Simulation summary

Task: estimate the r2SCAN+rVV10 result for Bi2UO6 [P-3m1].
Answer: magnetic moment 0.00 μB/formula unit

Task: estimate the TASK result for intermetallic MnPtPdCu [No. 216] (remark: not the ground state).
Answer: total magnetic moment per formula unit 4.66 μB

Task: estimate the r2SCAN+U result for Rb3Na2NpF9 [P-3m1].
Answer: net magnetic moment 3.0 μB per formula unit

Q: What does r²SCAN give for intermetallic Mo$_6$Co$_7$ [No. 166]?
A: The net moment is 11.48 μB/formula unit.

Q: What does HSE give for Mn2Fe2Co [Fmmm] (remark: another spin order may be lower)?
A: The net moment per formula unit is 14.42 μB.

Q: What does r²SCAN give for MgPtSn [F-43m]?
A: The total spin moment per formula unit is 0.00 μB.

Q: What does r2SCAN+U give for TiFeBiSrO$_6$ [No. 146]?
A: The magnetic moment is 0.00 μB/formula unit.

Q: What does r2SCAN+rVV10 give for Na2Ga2SnS6 [I-42d]?
A: The net moment is 0.00 μB/formula unit.

Task: estimate the PBEsol+SOC result for Co2PdPt5 [I4/mmm] (remark: another spin order may be lower).
Answer: total magnetic moment 5.64 μB per formula unit

Q: What does r²SCAN give for Al3BO6 [P1]?
A: The magnetic moment is 0.00 μB per formula unit.

Q: What does r2SCAN+rVV10 give for intermetallic TlBi$_2$ [No. 191]?
A: The total magnetic moment per formula unit is 0.00 μB.

Task: estimate the GGA-PBE result for VCr$_2$AlO$_6$ (vanadium chromium aluminum oxide) [No. 146] (remark: not the ground state).
Answer: magnetic moment per formula unit 8.0 μB

Task: estimate the r2SCAN+U result for InWO$_4$ (indium tungsten oxide) [No. 65] (remark: the magnetic order is undecided).
Answer: total magnetization 1.00 μB per formula unit

Task: estimate the r2SCAN+U result for K$_4$MgCr$_2$F$_{11}$ (potassium magnesium chromium fluoride) [No. 15].
Answer: magnetic moment 0.00 μB per formula unit

Q: What does r²SCAN give for CoRhIn2O8 [P-1] (remark: another spin order may be lower)?
A: The net moment per formula unit is 3.99 μB.

Task: estimate the r2SCAN+D4 result for Hf$_2$ZrSe$_6$ (hafnium zirconium selenide) [No. 164].
Answer: magnetic moment 0.00 μB/formula unit